Experiment gives unstrained CuCl (F-43m) a hole mass of 2.01 m_e (from emission band temperature shift, exciton-electron collision emission). According to PBE, CuCl in F-43m (lattice fixed to that of CuBr) (remark: doubtful: the gap is so narrow that the bands may be inverted) has a hole mass (harmonic mean over directions) of 0.717 m_e. At the r2SCAN level, YScInN3 in P3m1 (remark: doubtful) shows a hole mass (harmonic mean over directions) of 0.436 m_e. According to PBEsol, NaNbO3 in Amm2 (under uniaxial strain of -3% in the [010] direction) (remark: doubtful) has a hole mass (harmonic mean over directions) of 1.606 m_e. According to PBEsol, Al3As2Sb in I-4m2 has a hole mass (harmonic mean over directions) of 0.207 m_e, a shear modulus (Hill average) of 34.93 GPa, a Young's modulus (Hill average) of 88.86 GPa, an elastic constant C11 of 119.0 GPa and an elastic constant C12 of 27.54 GPa. According to PBEsol, Li3NbS4 in P-43m ((001) biaxial strain, ε = +1.5%) (remark: doubtful) has a hole mass (harmonic mean over directions) of 2.032 m_e. At the LDA level, ordered Sn0.5Ge0.5O2 in Cmmm shows a hole mass (harmonic mean over directions) of 1.337 m_e. As measured, unstrained ZnS (zincblende, F-43m) has a hole mass of 0.59 m_e (300 K). At the LDA level, zincblende ZnS ((001)-plane biaxial strain: +3%, cell clamped out of plane) shows a hole mass (harmonic mean over directions) of 0.334 m_e and an energy relative to the unstrained cell of 16.30 meV/atom. At the PBEsol level, HfPdSi in F-43m shows a hole mass (harmonic mean over directions) of 0.533 m_e, a shear modulus (Hill average) of 64.91 GPa, a Young's modulus (Hill average) of 171.6 GPa, an elastic constant C11 of 219.5 GPa and an elastic constant C12 of 130.5 GPa. Experiment gives InP (F-43m) a hole mass of 0.6 m_e (zincblende), a shear modulus of 34 GPa, a Young's modulus of 86 GPa, a C11 of 102.2 GPa (single crystal, 298 K) and a C12 of 56.1 GPa (zincblende, 300 K). At the PBEsol level, cubic InP in F-43m shows a hole mass (harmonic mean over directions) of 0.110 m_e, a shear modulus (Hill average) of 32.04 GPa, a Young's modulus (Hill average) of 82.83 GPa, an elastic constant C11 of 94.42 GPa and an elastic constant C12 of 52.70 GPa. At the LDA level, AgNCO in R3m (remark: doubtful) shows a hole mass (harmonic mean over directions) of 1.126 m_e. According to PBEsol, ordered Mg0.5Zn0.5S0.5Se0.5 in P3m1 (under 1.5 GPa) has a hole mass (harmonic mean over directions) of 0.510 m_e. At the revPBE level, AlB2N3 in I-4m2 (+1.6% biaxial strain in the (001) plane) shows a hole mass (harmonic mean over directions) of 0.812 m_e, an energy relative to the unstrained cell of 6.549 meV/atom and a mean in-plane stress, positive in tension of 8.823 GPa. At the PBE level, IrF3 in R-3c shows a hole mass (harmonic mean over directions) of 2.217 m_e. At the PBEsol level, ZrSi5N8 in Pm shows a hole mass (harmonic mean over directions) of 1.193 m_e. According to PW91, antifluorite Li2Se in Fm-3m has a hole mass (harmonic mean over directions) of 0.587 m_e. According to BLYP+D3(BJ), Ga2SeS in P63mc (-1.5% biaxial strain in the (0001) plane) has a hole mass (harmonic mean over directions) of 0.267 m_e, an energy relative to the unstrained cell of 3.659 meV/atom and a mean in-plane stress, positive in tension of -1.856 GPa. At the PBE+SOC level, BGa2AlN4 in P-42m shows a hole mass (harmonic mean over directions) of 0.605 m_e. At the LDA level, ordered Sn0.25Ge0.25Si0.5O2 in Pmmm shows a hole mass (harmonic mean over directions) of 1.413 m_e. At the LDA level, Ca4SeO3 in Pm-3m shows a hole mass (harmonic mean over directions) of 0.508 m_e, a shear modulus (Hill average) of 62.94 GPa, a Young's modulus (Hill average) of 153.4 GPa, a highest zone-centre vibration of the computed cell of 430.0 cm⁻¹, a Poisson's ratio (Hill average) of 0.219 and a longitudinal speed of sound in a polycrystal of 6.933 km/s. At the r2SCAN level, KNa2CuO2 in I4mm (remark: doubtful) shows a hole mass (harmonic mean over directions) of 2.977 m_e. At the LAK level, Li3BiTe3 in R3c shows a hole mass (harmonic mean over directions) of 0.709 m_e. At the GLLB-SC level, HgZn2S3 in P3m1 shows a hole mass (harmonic mean over directions) of 0.419 m_e. According to r2SCAN, BaAlGeH in P3m1 ((0001)-plane biaxial strain: +2%, cell clamped out of plane) (remark: doubtful) has a hole mass (harmonic mean over directions) of 0.757 m_e. At the PBEsol level, VFeP in F-43m (remark: doubtful: the gap is so narrow that the bands may be inverted) shows a hole mass (harmonic mean over directions) of 0.996 m_e. According to PW91, O3-NaScO2 ((0001) biaxial strain, ε = -1%) has a hole mass (harmonic mean over directions) of 0.998 m_e, an energy relative to the unstrained cell of 2.586 meV/atom and a mean in-plane stress, positive in tension of -3.235 GPa. According to PBEsol, rocksalt BaSe in Fm-3m (under 1.5 GPa) has a hole mass (harmonic mean over directions) of 0.444 m_e, a shear modulus (Hill average) of 24.03 GPa, a Young's modulus (Hill average) of 61.59 GPa, an elastic constant C11 of 110.4 GPa and an elastic constant C12 of 15.31 GPa. According to PBEsol, Pb2MgWO6 in Fm-3m has a hole mass (harmonic mean over directions) of 0.455 m_e. In experiments on SiC (F-43m), the hole mass is 0.45 m_e (3C). At the PBEsol level, 3C-SiC in F-43m shows a hole mass (harmonic mean over directions) of 0.492 m_e. At the LDA level, ZnSiN2 in R-3m ((0001) biaxial strain, ε = +1.6%) (remark: doubtful) shows a hole mass (harmonic mean over directions) of 0.672 m_e. At the PBEsol level, Al2GaP3 in Imm2 shows a hole mass (harmonic mean over directions) of 0.299 m_e. At the PBE level, ordered Mg0.5Zn0.5O in P4/mmm ((001) biaxial strain, ε = +2.4%) shows a hole mass (harmonic mean over directions) of 0.768 m_e. According to MS2, Mg2ZnO3 in I4/mmm ((001) biaxial strain, ε = +2.25%) has a hole mass (harmonic mean over directions) of 0.883 m_e.